DFT results

Calculations on AlF$_3$ (P4/mbm) with DFT-r2SCAN yield a high-frequency dielectric constant of 1.83, an ionic dielectric constant of 2.60, a refraction index of 1.35, a birefringence of 0.002, a below-bandgap Fresnel reflectance of 0.023 and an electronic polarizability volume of 2.46 Å³ per formula unit. In experiments on AlF3 (R-3c), the refractive index is 1.376. Calculations on Ba2SrP2O8 (R-3m) with GW (G₀W₀@r2SCAN) yield a calculated lowest direct band-gap energy E$_{dir}$ of 8.071 eV. With DFT-HSE06, we obtain for Sm on Ge's site in MgGeTe2 (R-3m) (remark: 4f levels left out) a charge-state transition level (1+/0) referenced to the VBM of 0.63 eV and a charge-state transition level (1+/0) under the CBM of 0.00 eV. Calculations on BaMn2V2O8 (R-3) with r2SCAN+U yield an elastic constant C$_{15}$ of 4.4 GPa.